Calculations on electrons in C2H6BaN8O4 (space group C2/c) with r2SCAN+SOC yield a thermoelectric power (TEP) at room temperature with doping of 1e+18 per cubic centimetre of -717 uV/K, a thermoelectric power (TEP) at room temperature with doping of 1e+19 per cubic centimetre of -519 uV/K, a thermoelectric power (TEP) at room temperature with doping of 1e+20 per cubic centimetre of -321 uV/K and a thermoelectric power (TEP) at room temperature with doping of 1e+21 per cubic centimetre of -124 uV/K.
Calculations on electrons in the conduction band of ZnLa2O4 (space group C2/m) with HSE06+SOC yield a thermoelectric power (TEP) at room temperature with doping of 1e+18 per cubic centimetre of -413 uV/K, a thermoelectric power (TEP) at room temperature with doping of 1e+19 per cubic centimetre of -222 uV/K and a thermoelectric power (TEP) at room temperature with doping of 1e+20 per cubic centimetre of -74 uV/K.